First-principles data

We ran the RPA on a reaction (on r²SCAN's orbitals, with some energies from r²SCAN) on chalcopyrite cadmium tin phosphide (space group I-42d) (remark: with the correction of another form of a product) and found that its energy given off on taking up O2 by the RPA is 6.33 eV per molecule.